| crystal | symmetry | functional | result |
|---|---|---|---|
| VPt4Zn3 | P4/mmm | r2SCAN | elastic constant (C11) 348 GPa; elastic constant (C12) 92.3 GPa; elastic constant (C13) 165 GPa; elastic constant (C33) 262 GPa; elastic constant (C44) 95.2 GPa; elastic constant (C66) 64.8 GPa |
| Sc3PtN | Pnma | r2SCAN | elastic constant (C44) 64.4 GPa; elastic constant (C55) 52.9 GPa; elastic constant (C66) 68.5 GPa |
| BaNiCo2F8 | P-1 | r2SCAN+U | elastic constant (C24) 13.0 GPa; elastic constant (C25) 0.1 GPa; elastic constant (C26) 16.2 GPa; elastic constant (C34) 14.4 GPa; elastic constant (C35) -4.2 GPa; elastic constant (C36) 8.3 GPa |
| ScSbS₃ | #11 | r2SCAN+rVV10 | elastic constant (C46) 0.1 GPa |